First-principles data

Formula, Symmetry, System, Theory, Result
intermetallic Mg2ZnAl9, No. 123, -, r²SCAN, DOS at the Fermi level 0.36 per eV per atom
BeKO4P, No. 33, "F replacing O (F_O), on the 4a site, fractional coordinates 0.01, 0.59, 0.01", r2SCAN with HSE06 band edges, emission FWHM at 300 K for hole capture in charge state -1 0.92 eV
xenotime YPO4, I41/amd, (310) surface, r²SCAN, surface energy γ 0.94 J/m^2
intermetallic Cu2AuZn2, No. 127, -, r²SCAN, lightness (L*) 83; CIE 1976 a* coordinate -2; b* value -3; C* (CIELAB color) 3
intermetallic MgZrIrCo, No. 216, +1.5% equibiaxial strain in (110), MACE-MPA-0 (machine-learned potential), lowest optical phonon frequency at Γ (imaginary shown as negative) 153.1 1/cm
scheelite-type KO4Ru, -, (114) facet, r²SCAN, surface energy γ 0.23 J/m^2
Co2Al, Cmcm, -, r²SCAN, partial DOS of Co 3d states at EF per eV and Co atom 0.86; partial DOS of Al 3p states at EF per eV and Al atom 0.20
AgCd2InS4 (silver cadmium indium sulfide), No. 121, N replacing S (N_S), r2SCAN+rVV10 with HSE06 band edges, number of unpaired electrons (q = 0) 1; number of unpaired electrons (q = -1) 0.00